* CoWBO$_6$ (space group P2$_1$2$_1$2$_1$): r2SCAN+U unit-cell volume (36 atoms) 406.4 Å³
* ScTi$_5$N$_4$ (space group Fddd): PBEsol unit cell volume 926.4 Å³, number of atoms in the cell 80
* Cd$_5$STe$_4$ (space group I-4): PET-OMat-S (machine-learned potential) volume of the conventional unit cell (20 atoms) 681.1 Å³, volume per atom 34.06 Å³
* HfZr$_2$O (space group C2/c): LDA conventional cell volume 268.2 Å³, number of formula units Z 4
* Th$_3$O$_4$Br$_4$ (space group C2/m): r2SCAN unit cell volume (22 atoms) 559.7 Å³
* Sr2NiO3F (space group P4/nmm): PBEsol conventional cell volume 182.4 Å³, number of atoms in the cell 14
* ThGaSi (space group Imma): r2SCAN cell volume 256.7 Å³, number of atoms in the cell 12
* scandium thiophosphate (space group I-4): LDA volume of the conventional unit cell 246.5 Å³, number of formula units Z 2, volume per atom 20.54 Å³
* AuCuSe (space group Cmcm): SOGGA11 unit cell volume (12 atoms) 242.2 Å³, volume per atom 20.18 Å³
* AlB7N8 (space group Imm2): GFN1-xTB (tight binding) (remark: doubtful: it relaxed to a cell whose proportions differ from the given one's by over 8%) conventional cell volume 341.0 Å³, number of atoms in the cell 32
* Hf3Mo (space group Immm): AM05 cell volume 157.1 Å³, number of atoms in the cell 8
* NbWMo$_2$S$_8$ (space group P-6m2): PBE+D3(BJ) cell volume (12 atoms) 211.1 Å³
* AgAu$_5$Se$_3$ (space group P2$_1$/m): r2SCAN+rVV10 volume of the conventional unit cell (72 atoms) 1536 Å³
* Al$_7$As$_3$P$_4$ (space group R3m): SevenNet-l3i5 (machine-learned potential) cell volume (hexagonal axes) 919.2 Å³, number of atoms in the cell 42
* Hg$_3$STe$_2$ (space group Imm2): r2SCAN cell volume (Z = 2) 385.0 Å³
* La$_2$Cu$_2$In (space group P4/mbm): r2SCAN cell volume V (Z = 2) 242.7 Å³, volume per atom 24.27 Å³
* GdYO$_3$ (space group P3m1): PBE volume of the unit cell (5 atoms) 70.57 Å³, volume per atom 14.11 Å³
* ZnTe (space group I4/m): r2SCAN unit cell volume (Z = 8) 543.2 Å³, volume per atom 33.95 Å³
* mercury(II) selenide (space group Pnma): r2SCAN+D3(BJ) unit cell volume (8 atoms) 221.2 Å³
* Ir$_5$Al (space group P4/mmm): MS-B86bl unit cell volume (6 atoms) 86.33 Å³, volume per atom 14.39 Å³
* NaLaRu$_4$As$_4$ (space group P4mm): r2SCAN unit cell volume (Z = 1) 179.9 Å³, volume per atom 17.99 Å³
* CrMoC$_2$ (space group Pmm2): PBEsol volume of the conventional unit cell (Z = 1) 36.66 Å³, volume per atom 9.164 Å³
* beta-indium(II) selenide (space group P6$_3$/mmc): r2SCAN+D3(BJ) conventional cell volume 237.5 Å³, number of atoms in the cell 8, volume per atom 29.68 Å³
* beta-tungsten monocarbide: PBEsol cell volume V 82.29 Å³, number of atoms in the cell 8
* Cd$_6$MgMnS$_4$Se$_4$ (space group P2/m): PET-OMat-S (machine-learned potential) unit cell volume 343.1 Å³, number of formula units Z 1
* strontianite (SrCO3) (space group Pnma): SevenNet-0 (machine-learned potential) unit-cell volume 270.1 Å³, number of atoms in the cell 20
* MnLi$_3$ (space group P4/mmm): PET-OMat-S (machine-learned potential) volume of the unit cell 66.43 Å³, number of atoms in the cell 4
* Nb$_{12}$InAl$_3$ (space group Pmmm): r2SCAN cell volume 283.2 Å³, number of atoms in the cell 16, volume per atom 17.70 Å³
* Sc$_3$Zn$_4$Si$_4$ (space group Immm): r2SCAN volume of the unit cell 358.3 Å³, number of atoms in the cell 22
* Bi$_2$TaSbO$_8$ (space group Immm): PBE unit cell volume (Z = 2) 351.6 Å³
* MgGa$_2$Te$_4$ (space group I-4): r2SCAN unit-cell volume (14 atoms) 457.4 Å³, volume per atom 32.67 Å³
* ZnPbO3 (space group R32): SevenNet-l3i5 (machine-learned potential) unit cell volume (hexagonal axes, 30 atoms) 389.2 Å³